r2SCAN+rVV10 with HSE06 band edges predicts that a cubic SrF2(110)/tetragonal ZnSnAs2(100) junction, fit 2 has a valence band discontinuity ΔEv (positive if higher in SrF2) of -5.78 eV and a conduction band discontinuity ΔEc (positive if higher in SrF2) of 2.64 eV.
r2SCAN predicts that ScNbIr2Bi2 (Pmn2_1, #31) has a magnitude of e²qQ/h at the Nb site of 8.17 MHz and a highest Nb NQR frequency of 1.29 MHz.
MVS gives a neutral lithium vacancy (VLi) in LiCa2ReO6 (C2/m, #12) (40-atom simulation cell) a net spin magnetic moment per cell of 0.979 Bohr magnetons and a largest local spin magnetic moment μ_spin of 0.062 Bohr magnetons.
r2SCAN shifted to the HSE06 gap gives K2NaScO3 (Cmme, #67) a static refractive index n(0) of 1.67, an ε_inf of 2.79, a refractive index at 589 nm of 1.70, an optical birefringence (λ → ∞) of 0.042, a Δn(589 nm) of 0.047 and an Abbe no. of 33.
r2SCAN predicts that Ba2Au6GaSi2 (R-3m) has an E_f of -0.49 eV atom⁻¹.
r2SCAN+U gives Mn2CrO4 (P-1, #2) an effective density of states for holes at T = 300 K of 1.9e+20 cm^-3, a spacing between the uppermost valence band and the next one of like spin of 0.09 eV and an absolute VBM↑–VBM↓ separation of 0.13 eV.
HSE06 predicts that Cu3GaAl2Se6(111) (C2, #5) (top layer 3 Se, then 3 Al, 3 Se and Ga2Al, from the bulk band edges) has a valence band maximum below the vacuum level of 5.91 eV.
r2SCAN+rVV10 predicts that Mn(C4H4N2)2(SeCN)2 (C2/m) has an average Bader charge of Mn of 1.54 e, an average Bader charge of C of 0.59 e, an average Bader charge of N of -1.38 e, an average Bader charge of H of 0.11 e and an average Bader charge of Se of -0.01 e.
TM gives Ti3TaC2As2 (P3m1, #156) a calculated E_gap of 0.00 eV.
r2SCAN predicts that VCrNiIr (Pmmm, #47) has a net spin moment of 0.35 μ_B/atom.
r2SCAN+rVV10 gives NaSb (P2_1/c, #14) a Pugh's ratio B/G of 2.15, a longitudinal sound velocity vL of 3.06 km s⁻¹, a vt of 1.64 km s⁻¹, an average sound velocity of 1.83 km s⁻¹, a ΘD of 177 K and a minimum lattice thermal conductivity of 0.37 W/m-K.
PBEsol gives Mg6SeTe5 (R3, #146) an orientationally averaged effective hole mass (harmonic average) of 0.468 m₀, a shear modulus (VRH average) of 11.59 GPa, an aggregate Young's modulus Y (VRH) of 31.52 GPa, an elastic tensor component C11 of 54.31 GPa and an elastic tensor component C12 of 31.80 GPa.
r2SCAN+rVV10 predicts that CaPu2Cl8 (C2/m) has a size of the spin moment per plutonium atom with spin-orbit interaction included of 4.53 Bohr magnetons.
r2SCAN predicts that MnTiTe2 (R-3m) has an E_f of -0.57 eV atom⁻¹.
BEEF-vdW predicts that Y3Lu3WO12 (R3, #146) has a volume of 13.6 Å3/atom.
r2SCAN gives Na10Ni7Al12O36 (C2) a volume of 10.3 Å3/atom.
r2SCAN+rVV10 predicts that Rb2AgVSe4 (Fddd, #70) has a convex hull distance ΔE_hull of 0.0 meV per atom, a cohesion energy of 3.58 eV atom⁻¹ and a crystallographic density Dx of 4.45 g/cm3.
PBEsol predicts that Pt5CuP (P4/mmm, #123) (-1.2% strain applied along the [100] axis) has a volume of 14.5 Å3/atom.
r2SCAN predicts that mercuric molybdate (HgMoO4) (C2/c, #15) (at T = 600 K) has a frequency at which the normalised accumulated lattice thermal conductivity for 100 nm crystallites reaches 50% of 52 cm⁻¹ and a frequency at which the normalised accumulated lattice thermal conductivity for 100 nm crystallites reaches 90% of 498 cm⁻¹.
r2SCAN+rVV10 predicts that Al2TeS2 (I41md) (at 600 K) has a median mean free path of heat-carrying phonons of 69 nm, a median vg of heat-carrying phonons of 2.3 km s⁻¹ and a median τ of heat-carrying phonons of 27 ps.
r2SCAN gives the (001) surface of Mn5BeB2 (I4/mcm) a γ_surf of 2.31 J/m2.
HSE06 predicts that lutetium carbodiimide (Lu2(CN2)3) (R-3c, #167) has an ε_inf of 3.46, a RI of 1.86, a birefringence of 0.530, an optical reflectivity at photon energies below Eg of 0.091 and an electronic polarizability of 18.0 Å³ per formula unit.
HSE06 predicts that a sulfur substitutional on nitrogen (SN) in β-lithium boronitride (Wyck. 4e, frac. coords [0.49, 0.2, 0.13]) has a donor level (+1/0) above Ev of 3.21 eV, a donor level (+1/0) below Ec of 1.50 eV, an acceptor level (0/-1) above Ev of 3.36 eV and an acceptor level (0/-1) below Ec of 1.35 eV.
r2SCAN+U predicts that KTlNiF6 (P-31c, #163) has a zz component of the K electric-field-gradient tensor in its principal axis system of -0.88 ×10²¹ V/m², a (Vxx − Vyy)/Vzz at the K site of 0.00, a magnitude of e²qQ/h at the K site of 1.29 MHz, a highest K NQR frequency of 0.644 MHz, a zz component of the Tl electric-field-gradient tensor in its principal axis system of 12.1 ×10²¹ V/m² and a (Vxx − Vyy)/Vzz at the Tl site of 0.00.
HSE06 gives AgMnS2 (R3m, #160) (cell parameters taken from AgMnSe2) a net spin moment of 1.00 μ_B/atom.
r2SCAN+D3(BJ) gives C4H7I2NS2 (Cc) (at 10 GPa) (remark: without LO-TO splitting) an ω_max(Γ) of 3287 cm⁻¹.
HSE06 predicts that a Sn_Zn center in non-crystalline InGaZnO (atomic ratio In:Ga:Zn:O = 14.3:14.3:14.3:57.1) (remark: this method missed its lab check; a learned potential made the glass) has a standard deviation over sites of the vertical charge transition level above the VBM, charge 0 to +1 of 0.43 eV.
r2SCAN+U gives Ca2Co2B2P4O16(OH)2·4H2O (P-1, #2) a nearest-neighbour bond length d(H–O) of 0.97 angstrom, a nearest-neighbour bond length d(B–O) of 1.46 angstrom, a nearest-neighbour bond length d(P–O) of 1.51 angstrom, a nearest-neighbour bond length d(Co–O) of 2.03 angstrom and a nearest-neighbour bond length d(Ca–O) of 2.34 angstrom.
r2SCAN with HSE06 band edges predicts that a sulfur substitutional on oxygen (SO) in Mo2O4(P2O7) (Pnma, #62) (Wyckoff site 4c, atomic coordinates 0.05, 0.25, 0.08) has a transition level (+4/+3) above Ev of 1.77 eV and a transition level (+4/+3) below Ec of 2.45 eV.
r2SCAN+rVV10 predicts that BaScBi2 (C2/m, #12) has an electronic density of states at the Fermi level N(EF) of 0.28 per eV per atom.
HSE06 + SOC gives p-type carriers in Ba2BiInSe5 (Cmc2_1, #36) a peak τ-scaled power factor σS²/τ at 300 K of 9.0 ×10¹⁰ W/(m K² s), a peak τ-scaled power factor σS²/τ at 600 K of 17 ×10¹⁰ W/(m K² s) and a peak τ-scaled power factor σS²/τ at 900 K of 21 ×10¹⁰ W/(m K² s).
r2SCAN gives Sr3Mo2N6 (Imm2, #44) a Fröhlich electron-phonon coupling parameter for holes of 2.42, a h⁺ polaron binding energy of 148 meV and a hole polaron effective mass of 3.8 m₀.